r2SCAN gives TiTa₅Ru₆ (Immm) a plasma frequency of 3.82 eV, an rms Fermi velocity ⟨v_F²⟩^(1/2) of 3.29 ×10⁵ m/s, a λ × ρ_0 of 12.4 ×10⁻¹⁶ Ω m², a minimum plasma energy ħω_p of 3.39 eV, a max. plasma freq. of 4.21 eV and a product of bulk resistivity and mean free path (ρ_0λ) along the optimal axis of 9.21 ×10⁻¹⁶ Ω m². r2SCAN gives BaAu₂Si₂ (Fddd) a formation energy from the elements of -0.49 eV per atom. r2SCAN+rVV10 shifted to the HSE06 gap gives C₁₇H₁₀BrNO₃ (P-1) a long-wavelength refractive index of 1.92, an optical dielectric constant of 3.68, a n at 589 nm of 2.02, a long-wavelength birefringence of 0.379, a Δn at 589 nm of 0.481 and an Abbe coefficient of 10. r2SCAN predicts that Co₂₁Ga₂B₆ (Fm-3m) has a 3d orbital population per Co atom (occupied states) of 7.8, a band center ε_3d − E_F of occupied Co states of -2.48 eV, a 4s orbital population per Ga atom (occupied states) of 1.2, a band center ε_4s − E_F of occupied Ga states of -7.56 eV, a 4p orbital population per Ga atom (occupied states) of 2.6 and a band center ε_4p − E_F of occupied Ga states of -4.01 eV. r2SCAN+rVV10 shifted to the HSE06 gap predicts that MnPS3 (P-31m) has a photon energy at which the direct absorption coefficient reaches 1 μm⁻¹ of 3.07 eV, a calculated energy difference ΔE (absorption onset minus band gap) of 0.13 eV, a photon energy at which the direct absorption coefficient reaches 10 μm⁻¹ of 3.64 eV, a direct optical absorption coefficient α at λ = 589 nm of 0.00 per μm and an ideal solar conversion efficiency of a 0.5 micron thick PV cell without phonon-assisted absorption of 4.1 %. r2SCAN+rVV10 predicts that the Ba₅Nb₄O₁₅(0001) [P-3m1]/MoSe₂(0001) [P6₃/mmc] interface has a work of separation per unit area of 0.386 J/m2, a shortest nearest-neighbor distance across the interface of 3.43 angstrom and an interface dipole of -0.498 eV. r2SCAN predicts that Zr₂Ag (Cmcm) has a partial DOS of Zr 4d states at E_F per eV and Zr atom of 1.31 and a partial DOS of Ag 4d states at E_F per eV and Ag atom of 0.077. r2SCAN with spin–orbit coupling predicts that Li₂CrVSe₄ (P2/m) has a m_orb(V) for M ∥ b of -0.036 μ_B. r2SCAN predicts that ordered Cd₀.₂₅Hg₀.₇₅S₀.₅Te₀.₂₅Se₀.₂₅ (Imm2) (Imm2 chemical order, 50% hetero-pairs) has a cell volume per atom of 29.1 Å³/atom. r2SCAN predicts that TiRh₂Pt (P4/mmm) has an interband contribution to ε_2 at 0.5 eV of 14, an interband contribution to ε_2 at 0.75 eV of 25, an interband contribution to ε_2 at 1 eV of 37, an interband contribution to ε_2 at 1.25 eV of 32, an interband contribution to ε_2 at 1.5 eV of 39 and an interband contribution to ε_2 at 2 eV of 44. r2SCAN predicts that ZrAs₂O₇ (C2/c) has an energy above hull (E_hull) of 0.0 meV/atom, a cohesive energy per atom of 5.18 eV per atom and a density of 4.11 g/cc. rev-vdW-DF2 gives Ge3Pb6C (R3m) an average DOS within approximately ±0.2 eV of the Fermi level of 0.256 states/eV per atom.